{"compound": "Nb₂Cu₄TlKS₈", "space_group": "Pm", "method": "HSE06 hybrid DFT", "remark": "without LO-TO splitting", "highest phonon wavenumber at q = 0 (without LO–TO splitting) [cm^-1]": 456}
{"compound": "NiPbO₃", "space_group": "Pm-3m", "method": "DFT (PBEsol)", "remark": "without LO-TO splitting", "highest phonon wavenumber at q = 0 (without LO–TO splitting) [cm^-1]": 554}
{"compound": "CsNbCl6", "space_group": "R-3", "system": "at 2 GPa", "method": "HSE06 hybrid DFT", "remark": "without LO-TO splitting", "highest phonon wavenumber at q = 0 (without LO–TO splitting) [cm^-1]": 379}
{"compound": "Ga₄InP₃Sb₂", "space_group": "Imm2", "method": "MACE-MPA-0 (machine-learned potential)", "remark": "without LO-TO splitting", "highest phonon wavenumber at q = 0 (without LO–TO splitting) [cm^-1]": 327}
{"compound": "Co2FeSi", "space_group": "Fm-3m", "system": "-3.6% uniaxial strain along [001]", "method": "HSE06 hybrid DFT", "remark": "without LO-TO splitting", "highest phonon wavenumber at q = 0 (without LO–TO splitting) [cm^-1]": 343}
{"compound": "La6HfO12", "space_group": "R-3", "method": "r2SCAN meta-GGA", "remark": "has imaginary modes; without LO-TO splitting", "highest phonon wavenumber at q = 0 (without LO–TO splitting) [cm^-1]": 616}
{"compound": "AlB₆N₄P₃", "space_group": "R3m", "system": "+3% biaxial strain in the (0001) plane, other dimensions held", "method": "MACE-MPA-0 (machine-learned potential)", "remark": "without LO-TO splitting", "highest phonon wavenumber at q = 0 (without LO–TO splitting) [cm^-1]": 1028}
{"compound": "Pd₂Ti", "space_group": "I4/mmm", "system": "+1% uniaxial strain along [100]", "method": "DFT-LDA", "remark": "without LO-TO splitting", "highest phonon wavenumber at q = 0 (without LO–TO splitting) [cm^-1]": 221}
{"compound": "InGa₂P₂Bi", "space_group": "Cm", "method": "DFT (PBEsol)", "remark": "without LO-TO splitting", "highest phonon wavenumber at q = 0 (without LO–TO splitting) [cm^-1]": 352}
{"compound": "B₄N₃P", "space_group": "Cm", "method": "GFN1-xTB (tight binding)", "remark": "without LO-TO splitting", "highest phonon wavenumber at q = 0 (without LO–TO splitting) [cm^-1]": 1042}
{"compound": "vesignieite (BaCu₃V₂O₁₀H₂)", "space_group": "C2/m", "method": "r2SCAN meta-GGA", "remark": "has imaginary modes; without LO-TO splitting", "highest phonon wavenumber at q = 0 (without LO–TO splitting) [cm^-1]": 2733}
{"compound": "AuPt₄CrP", "space_group": "P4/mmm", "method": "PET-OMat-S (machine-learned potential)", "remark": "without LO-TO splitting", "highest phonon wavenumber at q = 0 (without LO–TO splitting) [cm^-1]": 331}
{"compound": "InGa5Bi6", "space_group": "P3m1", "system": "on the lattice of InGa5Sb6", "method": "DFT (PBEsol)", "remark": "without LO-TO splitting", "highest phonon wavenumber at q = 0 (without LO–TO splitting) [cm^-1]": 205}
{"compound": "Pb₂AuNi", "space_group": "P-3m1", "system": "-1.2% biaxial strain in the (10-10) plane", "method": "r2SCAN meta-GGA", "remark": "without LO-TO splitting", "highest phonon wavenumber at q = 0 (without LO–TO splitting) [cm^-1]": 204}
{"compound": "alpha-V₂Zn₂O₇", "method": "r2SCAN meta-GGA", "remark": "without LO-TO splitting", "highest phonon wavenumber at q = 0 (without LO–TO splitting) [cm^-1]": 979}
{"compound": "ScGe", "space_group": "Cmcm", "method": "r2SCAN meta-GGA", "remark": "without LO-TO splitting", "highest phonon wavenumber at q = 0 (without LO–TO splitting) [cm^-1]": 268}
{"compound": "Mn₂Ge", "space_group": "P6₃/mmc", "system": "+1.5% shear strain between [0001] and [11-20]", "method": "r2SCAN meta-GGA", "remark": "without LO-TO splitting", "highest phonon wavenumber at q = 0 (without LO–TO splitting) [cm^-1]": 278}
{"compound": "CdCu₄Ca", "space_group": "F-43m", "system": "on the lattice of CaCu4In", "method": "DFT (PBEsol)", "remark": "without LO-TO splitting", "highest phonon wavenumber at q = 0 (without LO–TO splitting) [cm^-1]": 256}
{"compound": "Ga₃As₂Sb", "space_group": "Cmc2₁", "method": "r2SCAN meta-GGA", "remark": "without LO-TO splitting", "highest phonon wavenumber at q = 0 (without LO–TO splitting) [cm^-1]": 258}
{"compound": "Ag₄NiPt₅", "space_group": "P4/mmm", "method": "MACE-MPA-0 (machine-learned potential)", "remark": "without LO-TO splitting", "highest phonon wavenumber at q = 0 (without LO–TO splitting) [cm^-1]": 225}
{"compound": "Al₃P₂As", "space_group": "P-4m2", "method": "GFN1-xTB (tight binding)", "remark": "without LO-TO splitting", "highest phonon wavenumber at q = 0 (without LO–TO splitting) [cm^-1]": 424}
{"compound": "CoTi₂", "space_group": "I4/mcm", "system": "on the lattice of Zr2Co", "method": "MACE-MPA-0 (machine-learned potential)", "remark": "without LO-TO splitting", "highest phonon wavenumber at q = 0 (without LO–TO splitting) [cm^-1]": 186}
{"compound": "Cd₂Mg₂STe₃", "space_group": "Cm", "system": "-1.2% biaxial strain in the (001) plane", "method": "DFT (PBEsol)", "remark": "without LO-TO splitting", "highest phonon wavenumber at q = 0 (without LO–TO splitting) [cm^-1]": 296}
{"compound": "L10 VIr", "space_group": "P4/mmm", "method": "HSE06 hybrid DFT", "remark": "without LO-TO splitting", "highest phonon wavenumber at q = 0 (without LO–TO splitting) [cm^-1]": 258}